Computed values

- BiB3O6 (Pca21): r²SCAN upper bound on the polarization switching barrier 159 meV per atom, potential-well depth of the polar phase (upper limit) 145 meV per atom, excess energy of the non-polar reference phase over the polar crystal 152 meV per atom